## MoN (001) [No. 62], outermost layer N, subsurface Mo
DFT-r2SCAN results
surface energy: 2.31 J/m²